Computed values

## cubic MgTe2(100)/rhombohedral Al2O3(01-12)
r²SCAN+rVV10 results
work of separation: 0.741 J/m²
shortest distance across the interface: 2.07 Å
dipole potential step across the interface: 1.25 eV

## Re(0001)/ε-TaN-structured TaN(10−11) stack
r²SCAN+rVV10 results
work of separation: 3.79 J/m²
metal–substrate work of adhesion Wa (not exceeding 2σ_metal): 3.79 J/m²
wetting angle: 79.5 deg
interfacial distance: 1.53 Å

## hexagonal Mn5Ge3(10-10)/cubic BeSe(110)
r²SCAN+rVV10 results
remark: this method failed a lab check: work of separation
work of separation: 0.55 J/m²

## tetragonal AlGaAs2(112) [zincblende (110)]/hexagonal WSe2(0001)
r²SCAN+rVV10 results
work of separation: 0.248 J/m²
shortest distance across the interface: 3.51 Å
dipole potential step across the interface: 0.0392 eV

## Pm-3m AuZn(100) on Im-3m Fe(100)
r²SCAN+rVV10 results
work of separation: 3.07 J/m²
shortest distance across the interface: 2.49 Å
contact potential: 0.55 eV

## Y(0001)/YF3(010) stack
r²SCAN+rVV10 results
remark: this method failed a lab check: a work of adhesion's change between two substrates
work of separation: 0.90 J/m²
metal–substrate work of adhesion Wa (not exceeding 2σ_metal): 0.90 J/m²
wetting angle: 105 deg

## orthorhombic SrSnO3(001)/cubic CdS(110)
r²SCAN+rVV10 results
work of separation: 1.33 J/m²
shortest distance across the interface: 2.29 Å
dipole potential step across the interface: -0.542 eV

## cubic Al(100)/cubic ZnSe(100), fit 2
r²SCAN+rVV10 results
remark: this method failed a lab check: work of separation
work of separation: 0.832 J/m²

## tetragonal CrO2(100)/orthorhombic BaTiO3(100)
r²SCAN+rVV10 results
remark: this method failed a lab check: work of separation
work of separation: 1.40 J/m²

## monoclinic ZnWO4(010)/monoclinic NiWO4(010)
r²SCAN+rVV10 results
work of separation: 1.19 J/m²
shortest distance across the interface: 2.25 Å
dipole potential step across the interface: -0.210 eV

## tetragonal NbPd3(112)/hexagonal WS2(0001)
r²SCAN+rVV10 results
remark: this method failed a lab check: work of separation
work of separation: 1.02 J/m²

## R-3m YOF(0001) on Fm-3m LiF(100)
r²SCAN+rVV10 results
work of separation: 0.375 J/m²
shortest distance across the interface: 1.93 Å
dipole potential step across the interface: 0.698 eV

## Pd(111) on HfO2(001) (tetragonal zirconia structure)
r²SCAN+rVV10 results
remark: this method failed a lab check: a work of adhesion's change between two substrates
work of separation: 1.14 J/m²
metal–substrate work of adhesion Wa (not exceeding 2σ_metal): 1.14 J/m²
wetting angle: 113 deg

## Pnma PtSi(101) on P43212 Cu2S(100)
r²SCAN+rVV10 results
remark: this method failed a lab check: work of separation
work of separation: 1.51 J/m²

## cubic Nb(100)/tetragonal Ba4As2O(001)
r²SCAN+rVV10 results
remark: this method failed a lab check: work of separation
work of separation: 1.38 J/m²

## Sb(0001) on Sr2TiO4(001) (K2NiF4 structure)
r²SCAN+rVV10 results
remark: this method failed a lab check: a work of adhesion's change between two substrates
work of separation: 0.34 J/m²
metal–substrate work of adhesion Wa (not exceeding 2σ_metal): 0.34 J/m²
wetting angle: 82 deg

## cubic Li(110)/hexagonal Co(0001), fit 2
r²SCAN+rVV10 results
work of separation: 2.20 J/m²
shortest distance across the interface: 2.41 Å
contact potential: -1.74 eV

## hexagonal Tl(10-11)/W(110) [Im-3m]
r²SCAN+rVV10 results
work of separation: 2.27 J/m²
shortest distance across the interface: 2.97 Å
contact potential: -1.24 eV

## cubic PbTe(110)/tetragonal Zr3GeO8(101)
r²SCAN+rVV10 results
work of separation: 0.793 J/m²
shortest distance across the interface: 2.32 Å
dipole potential step across the interface: 1.02 eV

## I4/mmm OsAl2(001) on I41/amd TbPO4(110)
r²SCAN+rVV10 results
work of separation: 1.10 J/m²
shortest distance across the interface: 1.98 Å
dipole potential step across the interface: 0.454 eV

## cubic Si(100)/orthorhombic BaZnOS(010)
r²SCAN+rVV10 results
work of separation: 0.961 J/m²
shortest distance across the interface: 2.20 Å
dipole potential step across the interface: 1.18 eV

## Pt(111)/TaN-terminated tungsten carbide-structured TaN(10−11) stack
r²SCAN+rVV10 results
remark: this method failed its lab check
work of separation: 3.65 J/m²
metal–substrate work of adhesion Wa (not exceeding 2σ_metal): 3.65 J/m²
wetting angle: 43 deg

## tetragonal ZrSiO4(110)/orthorhombic Ca2Ge(100)
r²SCAN+rVV10 results
work of separation: 0.835 J/m²
shortest distance across the interface: 2.24 Å
dipole potential step across the interface: 1.28 eV

## cubic MgAu(100)/tetragonal RuIn3(100)
r²SCAN+rVV10 results
remark: this method failed a lab check: work of separation
work of separation: 2.17 J/m²

## R-3m Bi(01-12) on P212121 As2O5(110)
r²SCAN+rVV10 results
remark: this method failed a lab check: work of separation
work of separation: 0.941 J/m²

## cubic HfO2(110)/rhombohedral BaTiF6(01-12)
r²SCAN+rVV10 results
work of separation: 2.03 J/m²
shortest distance across the interface: 1.78 Å
dipole potential step across the interface: 0.528 eV

## Na(110)/TiAl-terminated Ti3AlN(111) stack
r²SCAN+rVV10 results
work of separation: 1.39 J/m²
metal–substrate work of adhesion Wa (not exceeding 2σ_metal): 0.526 J/m²
wetting angle: 0 deg
interfacial distance: 2.67 Å

## orthorhombic CrB(010)/cubic TiN(100)
r²SCAN+rVV10 results
work of separation: 5.64 J/m²
shortest distance across the interface: 1.95 Å
contact potential: 1.25 eV

## Fm-3m Ag(111) on I-42d AgGaTe2(101)
r²SCAN+rVV10 results
remark: this method failed a lab check: work of separation
work of separation: 0.984 J/m²

## cubic ZnTe(110)/cubic Na2Te(111), fit 2
r²SCAN+rVV10 results
work of separation: 0.244 J/m²
shortest distance across the interface: 2.72 Å
dipole potential step across the interface: 1.10 eV

## I4/mmm WSi2(101) on R3m MoS2(0001)
r²SCAN+rVV10 results
remark: this method failed a lab check: work of separation
work of separation: 0.387 J/m²

## tetragonal Bi2O2Se(112)/hexagonal K3As(10-10)
r²SCAN+rVV10 results
work of separation: 0.86 J/m²
shortest distance across the interface: 2.50 Å